DFT results

tetragonal barium nickel oxide (Ba$_{3}$NiO$_{4}$) [I4/mmm, tetragonal]
functional: PBEsol
unit cell volume: 268.0 Å³
number of formula units Z: 2